CSi7 in Pm; PET-OMat-S (machine-learned potential); unit-cell volume: 139.9 Å³; number of formula units Z: 1
Sc3Te4 in C2/m; r²SCAN+rVV10; volume of the unit cell (Z = 2): 399.0 Å³; volume per atom: 28.50 Å³
AlCuSSe in I2₁2₁2₁, No. 24; PBEsol; unit cell volume: 313.4 Å³; number of atoms in the cell: 16; volume per atom: 19.59 Å³
ScRhGa5 in P4/mmm; PBEsol; volume of the conventional unit cell (Z = 1): 115.8 Å³